Simulation summary

SnZnSe2 (P-6m2)
functional: DFT (LDA)
unit cell volume: 232.3 Å³
number of formula units Z: 2